| formula | symmetry | functional | result |
|---|---|---|---|
| tetragonal Ce<sub>2</sub>Th<sub>3</sub>O<sub>9</sub> | I-4m2 | r²SCAN+U | energy above hull 45 meV/atom; density 8.42 g/cm³ |
| C6H12MnN8O2 | C2/c | r²SCAN+rVV10 | energy above hull 247 meV/atom; cohesive energy 4.40 eV/atom; density 1.72 g/cm³ |
| orthorhombic BaY<sub>2</sub>MgO<sub>5</sub> | Immm | r2SCAN meta-GGA | energy above hull 21 meV/atom; cohesive energy 6.34 eV/atom; density 5.63 g/cm³ |
| monoclinic Rb<sub>2</sub>PuS<sub>3</sub> | C2/m | r²SCAN+rVV10 | energy above hull 0.0 meV/atom; cohesive energy 4.13 eV/atom; density 4.81 g/cm³; formation energy with spin-orbit coupling -1.705 eV/atom |